Computed values

Ru3Ta (P-6m2), dilute solid solution of rhodium
functional: DFT (r2SCAN)
remark: it replaces Ta
heat of solution ΔH_sol at the solubility limit: -1.76 eV
relaxation volume ΔV_rel: -5.1 Å³ per solute atom